Computed values

r2SCAN gives BaSr2(PO4)2 (R-3m) a splitting of the top two valence bands of 0.00 eV.
r2SCAN+rVV10 predicts that monoclinic C₅H₉N₂O₄P (P2₁) has a splitting of the top two valence bands of 0.00 eV.
r2SCAN+rVV10 predicts that monoclinic C₈H₈Br₄ (P2₁/c) has a splitting of the top two valence bands of 0.05 eV.
r2SCAN+rVV10 gives triclinic C₁₁H₁₇CdCl₂N₃ (P1̄) a splitting of the top two valence bands of 0.14 eV.
r2SCAN gives pyrite-type N₂Si a splitting of the top two valence bands of 0.00 eV.
r2SCAN+rVV10 gives C17H16N4 (Pc) a splitting of the top two valence bands of 0.03 eV.
r2SCAN predicts that KOH·H2O (P21/c) has a splitting of the top two valence bands of 0.00 eV.
r2SCAN predicts that Cd(SO2)2(AsF6)2 (Fdd2) has a splitting of the top two valence bands of 0.00 eV.
r2SCAN gives tetragonal BaF₄Pb (P4/mmm) a splitting of the top two valence bands of 1.39 eV.
r2SCAN predicts that monoclinic LiN₄Sr₂Tc (P2₁/m) has a splitting of the top two valence bands of 0.21 eV.
r2SCAN+rVV10 gives triclinic C₁₇H₁₂F₄O (P1̄) a splitting of the top two valence bands of 0.24 eV.
r2SCAN predicts that hexagonal H₃LaO₃ has a splitting of the top two valence bands of 0.56 eV.
r2SCAN gives monoclinic InNa₃Sc₂Se₆ (C2/m) a splitting of the top two valence bands of 0.00 eV.
r2SCAN+rVV10 predicts that triclinic C₁₅H₁₇N₃O₄ (P1̄) has a splitting of the top two valence bands of 0.06 eV.
r2SCAN+rVV10 predicts that (NH4)2C4O4 (P21/c) has a splitting of the top two valence bands of 0.00 eV.
r2SCAN gives Ba2SrTi3O9 (Cmm2) a splitting of the top two valence bands of 0.13 eV.